Q: What does DFT (PBE) give for SiGe (space group P-3m1)?
A: The unit cell volume is 263.5 Å³ and the number of atoms in the cell is 12.

Q: What does DFT (PBEsol) give for YFeCuGe2 (space group P2_1/m)?
A: The unit cell volume (10 atoms) is 159.6 Å³.

Q: What does DFT (PBE) give for LiZrTa (space group P6_3/mmc)?
A: The unit cell volume is 109.0 Å³ and the number of formula units Z is 2.

Task: estimate the r2SCAN-L result for WTi2Al (space group P42/mmc).
Answer: volume of the conventional unit cell (Z = 2) 127.8 Å³

Task: estimate the hybrid DFT (HSE06) result for Pd3AuSn6 (space group R-3m).
Answer: unit cell volume (hexagonal axes, 30 atoms) 663.7 Å³ and volume per atom 22.12 Å³

Q: What does MACE-MPA-0 (machine-learned potential) give for KYHf2Se6 (space group Amm2)?
A: The unit cell volume is 578.3 Å³ and the number of formula units Z is 2.

Task: estimate the PBEsol+U result for cubic perovskite NaNbO3.
Answer: volume of the conventional unit cell 61.22 Å³, number of formula units Z 1 and volume per atom 12.24 Å³

Q: What does hybrid DFT (HSE06) give for RaSr2S3 (space group P-3m1)?
A: The cell volume (Z = 1) is 180.8 Å³ and the volume per atom is 30.13 Å³.

Q: What does DFT (PBE) give for BaCaHf2O6 (space group P4/mmm)?
A: The conventional cell volume is 142.0 Å³ and the number of formula units Z is 1.

Q: What does DFT (PBEsol) give for Al2B3N2P3 (space group Cm)?
A: The unit cell volume is 239.1 Å³ and the number of formula units Z is 2.

Q: What does DFT (PBEsol) give for Ga2S2Se (space group Cc)?
A: The cell volume V is 449.7 Å³ and the number of atoms in the cell is 20.

Task: estimate the SCAN result for Li2SnI4 (space group C2/m).
Answer: volume of the conventional unit cell (14 atoms) 518.0 Å³ and volume per atom 37.00 Å³

Q: What does DFT (r2SCAN) give for Mg2Co3As (space group R-3m)?
A: The unit cell volume (hexagonal axes, 18 atoms) is 244.6 Å³.

Q: What does DFT (PBEsol) give for Sn4GeSe6 (space group C2/m)?
A: The unit-cell volume (Z = 2) is 568.9 Å³.

Q: What does DFT (r2SCAN) give for Fe3Ni (space group I4/mmm)?
A: The conventional cell volume (Z = 2) is 93.44 Å³.

Task: estimate the vdW-DF3-opt2 result for GeSb3Se6 (space group R3).
Answer: unit cell volume (hexagonal axes, 30 atoms) 836.1 Å³ and volume per atom 27.87 Å³

Q: What does WC give for ScSb2O4Cl (space group P4/mmm)?
A: The unit-cell volume is 114.2 Å³ and the number of formula units Z is 1.

Q: What does r2SCAN+rVV10 give for In2Se3 (space group Cm)?
A: The cell volume is 1891 Å³ and the number of atoms in the cell is 70.

Task: estimate the DFT (PBEsol) result for InGa2Al3Sb6 (space group P3m1).
Answer: cell volume V (12 atoms) 357.9 Å³

Task: estimate the DFT (PBEsol) result for PNSe (space group I2_12_12_1).
Answer: unit cell volume (Z = 4) 231.5 Å³

Task: estimate the DFT (PBEsol) result for Ta2Hf2MoP5 (space group P-6m2).
Answer: cell volume V (Z = 1) 160.2 Å³

Task: estimate the hybrid DFT (HSE06) result for NiCu (space group Pm-3m).
Answer: unit cell volume (Z = 1) 23.01 Å³

Task: estimate the HSE06+D3 result for hexagonal ReB2 (space group P6_3/mmc).
Answer: unit cell volume (Z = 2) 52.50 Å³

Q: What does MACE-MPA-0+D3(BJ) (machine-learned potential) give for Pb2Be2S3Se (space group R3m) (remark: doubtful: it relaxed to a cell whose proportions differ from the given one's by over 8%)?
A: The unit cell volume (hexagonal axes) is 498.0 Å³, the number of formula units Z is 3 and the volume per atom is 20.75 Å³.